Within r2SCAN+rVV10, amorphous (In2O3)0.57(Ga2O3)0.33(Al2O3)0.1 (remark: a learned potential made the glass) is found to have a phonon entropy at 300 K of 2.48 k_B per atom and a ZPVE of 66.6 meV per atom. Within PBEsol+DMFT, Ti2S3Te (P3m1) (under 4 GPa) is found to have a Sommerfeld coefficient γ of 4.608 mJ/(mol K²). CuSiF6 (P-1) was studied in harmonic phonons (r2SCAN+U, with PBEsol+U's Born charges), where its high-to-low edge ratio of the lowest vibrational band gap in r2SCAN with a Hubbard U correction (1 if no gap exists) equals 1.04, its phonon zero-point energy EZP from r2SCAN with a Hubbard U correction equals 68.8 meV per atom, its vibrational entropy at 298 K (r2SCAN+U) equals 152.8 J/(mol K) and its vibrational heat capacity Cv at 298 K from r2SCAN+U harmonic phonons equals 149.6 J/(mol K). Within r2SCAN+U, TaVO4 (P21/c) is found to have a constant-volume heat capacity at 50 K of 13.8 J/(mol K), a constant-volume heat capacity at 100 K of 41.4 J/(mol K), a constant-volume heat capacity at 200 K of 87.0 J/(mol K), a constant-volume heat capacity at 298 K of 112.2 J/(mol K), a constant-volume heat capacity at 600 K of 138.0 J/(mol K) and a constant-volume heat capacity at 1000 K of 145.2 J/(mol K). Within r2SCAN, PrAuAl (Pnma) (remark: 4f levels left out) is found to have a convex hull distance ΔE_hull of 0.0 meV per atom, a total DOS at the Fermi energy of 0.75 per eV per atom, an unrenormalized Sommerfeld coefficient γ0 of 5.31 mJ/(mol K²), a D_calc of 8.94 g/cc and a SOC-corrected formation energy of -0.801 eV atom⁻¹. Within PBEsol+DMFT, ScCoBC (Pmc21) is found to have a Sommerfeld coefficient γ of 9.716 mJ/(mol K²). CoPd5Se12 (C2/m) was studied in r2SCAN+rVV10, where its convex hull distance ΔE_hull equals 21 meV per atom, its cohesive energy of the solid equals 3.62 eV atom⁻¹, its total DOS at the Fermi energy equals 0.17 per eV per atom, its unrenormalized Sommerfeld coefficient γ0 equals 7.0 mJ/(mol K²) and its D_calc equals 6.93 g/cc. RhPd7 (Fm-3m) was studied in r2SCAN, where its convex hull distance ΔE_hull equals 41 meV per atom, its cohesive energy of the solid equals 4.23 eV atom⁻¹, its total DOS at the Fermi energy equals 1.41 per eV per atom, its unrenormalized Sommerfeld coefficient γ0 equals 26.56 mJ/(mol K²) and its D_calc equals 11.82 g/cc. K8BaSe6 (I-42m) was studied in r2SCAN+rVV10, where its convex hull distance ΔE_hull equals 27 meV per atom, its cohesive energy of the solid equals 3.09 eV atom⁻¹, its total DOS at the Fermi energy equals 0.24 per eV per atom, its unrenormalized Sommerfeld coefficient γ0 equals 8.7 mJ/(mol K²) and its D_calc equals 3.27 g/cc. Within r2SCAN+U, La4MnSi3O13 (P63) is found to have a vibrational entropy S_vib at T = 50 K of 29 J/(mol K), a vibrational entropy S_vib at T = 100 K of 111 J/(mol K), a vibrational entropy S_vib at T = 200 K of 281 J/(mol K), a vibrational entropy S_vib at T = 298 K of 420 J/(mol K), a vibrational entropy S_vib at T = 600 K of 722 J/(mol K) and a vibrational entropy S_vib at T = 1000 K of 974 J/(mol K). Np2N3 (Ia-3) was studied in r2SCAN, where its convex hull distance ΔE_hull equals 0.0 meV per atom, its cohesive energy of the solid equals 6.17 eV atom⁻¹, its total DOS at the Fermi energy equals 0.31 per eV per atom, its unrenormalized Sommerfeld coefficient γ0 equals 3.60 mJ/(mol K²), its D_calc equals 11.2 g/cc and its SOC-corrected formation energy equals -1.590 eV atom⁻¹. Within r2SCAN, Ba2In6Sn3 (P-62m) is found to have a convex hull distance ΔE_hull of 114 meV per atom, a cohesive energy of the solid of 2.90 eV atom⁻¹, a total DOS at the Fermi energy of 0.47 per eV per atom, an unrenormalized Sommerfeld coefficient γ0 of 12.1 mJ/(mol K²), a D_calc of 6.30 g/cc and a SOC-corrected formation energy of -0.333 eV atom⁻¹. The (001) surface of ZrCoSi (Pnma) (7.0 Å film) was studied in PBEsol+DMFT, where its Sommerfeld coefficient γ equals 11.232 mJ/(mol K²). Ag3ZrCl2F6 (C2/m) was studied in r2SCAN, where its convex hull distance ΔE_hull equals 51 meV per atom, its cohesive energy of the solid equals 4.04 eV atom⁻¹, its total DOS at the Fermi energy equals 0.29 per eV per atom, its unrenormalized Sommerfeld coefficient γ0 equals 8.3 mJ/(mol K²) and its D_calc equals 4.75 g/cc. Ta2V3C4 (C2/m) was studied in r2SCAN, where its convex hull distance ΔE_hull equals 88 meV per atom, its cohesive energy of the solid equals 7.30 eV atom⁻¹, its total DOS at the Fermi energy equals 0.41 per eV per atom, its unrenormalized Sommerfeld coefficient γ0 equals 8.64 mJ/(mol K²), its D_calc equals 9.76 g/cc and its SOC-corrected formation energy equals -0.594 eV atom⁻¹. Y6NiTe5 (C2/m) was studied in r2SCAN+rVV10, where its convex hull distance ΔE_hull equals 0.0 meV per atom, its cohesive energy of the solid equals 5.05 eV atom⁻¹, its total DOS at the Fermi energy equals 0.27 per eV per atom, its unrenormalized Sommerfeld coefficient γ0 equals 7.7 mJ/(mol K²), its D_calc equals 5.96 g/cc and its SOC-corrected formation energy equals -1.415 eV atom⁻¹.